DFT results

Q: What does DFT (r2SCAN) give for InGa2Sn in P4/nmm, No. 129?
A: The conventional cell volume is 183.5 Å³ and the number of atoms in the cell is 8.

Task: estimate the DFT-LDA result for RuIr in Pm-3m, No. 221 (remark: doubtful).
Answer: conventional cell volume 27.68 Å³ and number of formula units Z 1

Q: What does r²SCAN+SOC give for Nb3Ru4Cu in I4/mmm, No. 139?
A: The conventional cell volume (Z = 2) is 240.6 Å³.

Task: estimate the DFT (r2SCAN) result for V2Co in I4/mcm.
Answer: conventional cell volume (12 atoms) 148.7 Å³

Q: What does r²SCAN+rVV10 give for In3SbTe2 in Immm?
A: The conventional cell volume (Z = 2) is 346.1 Å³.

Q: What does DFT (r2SCAN) give for LaAg2AlPb in P4/mmm?
A: The conventional cell volume (Z = 2) is 239.3 Å³.

Task: estimate the PET-OMat-S (machine-learned potential) result for Sc2In3YN6 in Cm, No. 8.
Answer: conventional cell volume (24 atoms) 308.1 Å³ and volume per atom 12.84 Å³

Q: What does DFT-LDA give for Mo6PtAl in Pm-3?
A: The conventional cell volume (8 atoms) is 118.0 Å³ and the volume per atom is 14.76 Å³.

Q: What does DFT (PBEsol) give for NpO in Fm-3m, No. 225?
A: The conventional cell volume (8 atoms) is 109.7 Å³.

Q: What does DFT (PBE) give for Zr4HgGeC2 in P-6m2, No. 187?
A: The conventional cell volume is 138.9 Å³ and the number of formula units Z is 1.

Task: estimate the HSE06+D3(BJ) result for HfTiSn2S4Se4 in P1, No. 1.
Answer: conventional cell volume 268.4 Å³ and number of formula units Z 1

Q: What does SevenNet-l3i5 (machine-learned potential) give for Sr2Pd2FeRuGe4 in C222, No. 21?
A: The conventional cell volume (Z = 2) is 392.0 Å³.